First-principles data

We ran HSE06+SOC on electron carriers in magnesium zinc oxide MgZn7O8 [#8] and found that its absolute Seebeck coefficient S(T = 300 K) at doping level N = 1e+18 cm⁻³ is -325 μV/K, its absolute Seebeck coefficient S(T = 300 K) at doping level N = 1e+19 cm⁻³ is -145 μV/K and its absolute Seebeck coefficient S(T = 300 K) at doping level N = 1e+20 cm⁻³ is -39 μV/K.
When hole carriers in strontium aluminum silicide SrAl2Si2 [#164] is calculated with r2SCAN+SOC (remark: The undoped crystal's own electrons and holes change the coefficient by 10 μV/K or more up to 10²⁰ per cm³ at 300 K, up to 10²⁰ at 600 K and up to 10²¹ at 900 K, and the second set's often at heavier doping and lower temperature too. Those values, of which some even have their sign reversed, hang on the overlap, and on giving electrons and holes the same relaxation time. r2SCAN can close a real gap. HSE06 gives these bands no gap), the absolute Seebeck coefficient S(T = 300 K) at doping level N = 1e+18 cm⁻³ is -34 μV/K, the absolute Seebeck coefficient S(T = 300 K) at doping level N = 1e+19 cm⁻³ is -34 μV/K, the absolute Seebeck coefficient S(T = 300 K) at doping level N = 1e+20 cm⁻³ is -25 μV/K and the absolute Seebeck coefficient S(T = 300 K) at doping level N = 1e+21 cm⁻³ is 36 μV/K.
We ran r2SCAN+SOC on electron carriers in indium zirconium bromide In2ZrBr6 [#128] and found that its absolute Seebeck coefficient S(T = 300 K) at doping level N = 1e+18 cm⁻³ is -592 μV/K, its absolute Seebeck coefficient S(T = 300 K) at doping level N = 1e+19 cm⁻³ is -396 μV/K, its absolute Seebeck coefficient S(T = 300 K) at doping level N = 1e+20 cm⁻³ is -214 μV/K and its absolute Seebeck coefficient S(T = 300 K) at doping level N = 1e+21 cm⁻³ is -76 μV/K.
When hole carriers in K(HF)(H2PO4) [#14] is calculated with HSE06+SOC (remark: The holes are so heavy that they may hop rather than move in bands, which the calculation assumes), the absolute Seebeck coefficient S(T = 300 K) at doping level N = 1e+18 cm⁻³ is 730 μV/K, the absolute Seebeck coefficient S(T = 300 K) at doping level N = 1e+19 cm⁻³ is 531 μV/K, the absolute Seebeck coefficient S(T = 300 K) at doping level N = 1e+20 cm⁻³ is 333 μV/K and the absolute Seebeck coefficient S(T = 300 K) at doping level N = 1e+21 cm⁻³ is 138 μV/K.
When holes in CaZn(AsO4)F [C2/c] is calculated with r2SCAN+SOC, the absolute Seebeck coefficient S(T = 300 K) at doping level N = 1e+18 cm⁻³ is 738 μV/K, the absolute Seebeck coefficient S(T = 300 K) at doping level N = 1e+19 cm⁻³ is 540 μV/K, the absolute Seebeck coefficient S(T = 300 K) at doping level N = 1e+20 cm⁻³ is 344 μV/K and the absolute Seebeck coefficient S(T = 300 K) at doping level N = 1e+21 cm⁻³ is 157 μV/K.
We ran HSE06+SOC on hole carriers in strontium magnesium bismuth antimonide Sr2MgBiSb [#36] and found that its absolute Seebeck coefficient S(T = 300 K) at doping level N = 1e+18 cm⁻³ is 452 μV/K, its absolute Seebeck coefficient S(T = 300 K) at doping level N = 1e+19 cm⁻³ is 261 μV/K, its absolute Seebeck coefficient S(T = 300 K) at doping level N = 1e+20 cm⁻³ is 109 μV/K and its absolute Seebeck coefficient S(T = 300 K) at doping level N = 1e+21 cm⁻³ is 19 μV/K.
We ran HSE06+SOC on electrons in Mg3(BO3)(OH)3 [P63/m] and found that its absolute Seebeck coefficient S(T = 300 K) at doping level N = 1e+18 cm⁻³ is -459 μV/K, its absolute Seebeck coefficient S(T = 300 K) at doping level N = 1e+19 cm⁻³ is -265 μV/K, its absolute Seebeck coefficient S(T = 300 K) at doping level N = 1e+20 cm⁻³ is -101 μV/K and its absolute Seebeck coefficient S(T = 300 K) at doping level N = 1e+21 cm⁻³ is -20 μV/K.
We ran r2SCAN+SOC on hole carriers in silver copper aluminum selenide AgCuAl2Se4 [#121] (remark: The undoped crystal's own electrons and holes change the coefficient by 10 μV/K or more up to 10¹⁸ per cm³ at 900 K, and the second set's often at heavier doping and lower temperature too. Those values hang on the gap, and on giving electrons and holes the same relaxation time. r2SCAN usually makes a gap too narrow. HSE06 gives these bands a gap of 1.68 eV) and found that its absolute Seebeck coefficient S(T = 300 K) at doping level N = 1e+18 cm⁻³ is 551 μV/K, its absolute Seebeck coefficient S(T = 300 K) at doping level N = 1e+19 cm⁻³ is 358 μV/K, its absolute Seebeck coefficient S(T = 300 K) at doping level N = 1e+20 cm⁻³ is 187 μV/K and its absolute Seebeck coefficient S(T = 300 K) at doping level N = 1e+21 cm⁻³ is 73 μV/K.